Calculated properties

r2SCAN predicts that Sc2NS [P6_3/mmc] has a ρ_ph(300 K) along the best-conducting direction (r2SCAN) of 19.51 μΩ·cm, a resistivity anisotropy ρ_max/ρ_min (r2SCAN) of 8.47, a phonon-limited electrical resistivity at 77 K from the Ziman formula of 1.40 μΩ·cm, a r2SCAN relative temperature coefficient of the electron-phonon resistivity, d(ln ρ)/dT, at 300 K of 0.45 % per K, a Drude momentum relaxation time at T = 300 K calculated with r²SCAN of 12.0 fs and an intraband plasma energy at the r2SCAN level of 3.84 eV.
HSE06 gives BaMgSiO4 [P6_3] a calculated energy gap of 5.9 eV.
r2SCAN predicts that beta-As2Te3 [R-3m] has a calculated energy gap of 0.4 eV. Experimentally, As2Te3 (C2/m) has a band gap of 1.0 eV (298 K).
PBE predicts that Cd2SSe [P-4m2] (-1.6% biaxial strain in the (001) plane) has a m_e* of 0.08 m_e.
r²SCAN+DMFT on the frontier bands at 600 K, paramagnetic predicts that Na2MnO4 [Cmcm] (bands: r2scan, kelvin: 600) has a paramagnetic DMFT energy gap in a low-energy model of the frontier bands of 4.0 eV, a long-lived local moment along one axis from paramagnetic DMFT on the frontier bands of 1 μ_B and a z component of the instantaneous local moment in frontier-band DMFT of 1 μ_B.
r²SCAN, for the best-conducting or the mean polarisation gives BaCu2As2 [I4/mmm] a lowest plasmon energy for the electric field along the most conductive direction or averaged over directions of 1.62 eV.
vdW-DF3-opt2 predicts that HgNb2Te4 [P3m1] has a volumetric mass density of 7.57 g/cc, an energy relative to competing phases of 54 meV per atom and a N(E_F) of 1.05 per eV per atom.
a calculation of effective masses (r²SCAN on HSE06's structure, without spin-orbit coupling) gives TlLu2GaS4 [R-3m] an average hole effective mass (r2SCAN) of 0.35 m_e, an electron DOS mass of 2.36 m_e, a lightest principal electron mass of 0.86 m_e, an effective electron mass m_n* in the direction of largest mass of 2.49 m_e, a splitting between the lowest and next conduction bands at the conduction band minimum of 0.44 eV and a DOS effective mass m_d* for holes of 0.39 m_e.